1. Ca3NiAl3Sn2 (space group P-62m): DFT (r2SCAN) shear modulus 43.6 GPa, Young's modulus 106 GPa, Poisson ratio 0.21, density 4.13 g/cm³, hydrostatic bulk modulus 60.9 GPa, universal anisotropy index 0.30
2. GaSnTe (space group R-3m): r2SCAN+rVV10 shear modulus 15.9 GPa, Young's modulus 40.2 GPa, Poisson ratio 0.26, density 5.44 g/cm³, hydrostatic bulk modulus 27.0 GPa, universal anisotropy index 0.57
3. T2-MgAl<sub>2</sub>C<sub>2</sub> (space group P-3m1): r2SCAN+rVV10 shear modulus 103 GPa, Young's modulus 249 GPa
4. YSc<sub>3</sub>Se<sub>4</sub> (space group Cmmm): DFT (r2SCAN) shear modulus 42.4 GPa, Young's modulus 109 GPa, Poisson ratio 0.29, density 5.26 g/cm³, hydrostatic bulk modulus 86.6 GPa, universal anisotropy index 2.5
5. CeNiPb (space group F-43m): DFT (r2SCAN) shear modulus 44 GPa, Young's modulus 112 GPa
6. NbAl<sub>12</sub> (space group R-3): DFT (r2SCAN) shear modulus 43 GPa, Young's modulus 113 GPa
7. MgNb<sub>4</sub>VO<sub>12</sub> (space group P1): r2SCAN+U shear modulus 60.6 GPa, Young's modulus 153 GPa, Poisson ratio 0.27, density 4.87 g/cm³, hydrostatic bulk modulus 106 GPa, universal anisotropy index 0.35
8. FeCo5Ga2 (space group I4/mmm): DFT (r2SCAN) shear modulus 91.8 GPa, Young's modulus 235 GPa, Poisson ratio 0.28, density 8.78 g/cm³, hydrostatic bulk modulus 180 GPa, universal anisotropy index 0.89